{"formula": "PdSiS2Se", "sg": "C2/m, monoclinic", "xc": "rev-vdW-DF2", "volume of the unit cell (Z = 4) [Å³]": 434.1}
{"formula": "RbTlO", "sg": "C2/m, monoclinic", "xc": "PBE", "unit cell volume (Z = 4) [Å³]": 326.6, "volume per atom [Å³]": 27.22}
{"formula": "Sc2BiSbO8", "sg": "Cmmm, orthorhombic", "xc": "BLYP", "unit-cell volume [Å³]": 325.0, "number of formula units Z": 2}
{"formula": "KAgMgTe2", "sg": "P3m1, trigonal", "xc": "r²SCAN+rVV10", "cell volume V (5 atoms) [Å³]": 155.2}
{"formula": "Ag", "sg": "Fm-3m", "xc": "PBEsol", "unit cell volume [Å³]": 66.59, "number of atoms in the cell": 4}
{"formula": "3C-SiC", "sg": "F-43m, cubic", "xc": "SCAN", "unit cell volume [Å³]": 82.94, "number of formula units Z": 4}
{"formula": "Sc2InGaN4", "sg": "Pmmm", "xc": "PBEsol", "cell volume V (8 atoms) [Å³]": 89.38}
{"formula": "h-GaTe", "xc": "rev-vdW-DF2", "unit cell volume [Å³]": 246.0, "number of atoms in the cell": 8, "volume per atom [Å³]": 30.76}
{"formula": "RbNaMg2F6", "sg": "P4mm", "xc": "PBE0", "unit cell volume [Å³]": 128.5, "number of formula units Z": 1}
{"formula": "Ga5AlN6", "sg": "Cm", "xc": "PBE+D3", "unit cell volume [Å³]": 276.0, "number of formula units Z": 2}
{"formula": "PbF4", "sg": "R-3c", "xc": "r²SCAN+rVV10", "unit cell volume (hexagonal axes, Z = 18) [Å³]": 1431}
{"formula": "RuSbAs", "sg": "P21/c, monoclinic", "xc": "r2SCAN", "unit cell volume (Z = 4) [Å³]": 229.3, "volume per atom [Å³]": 19.11}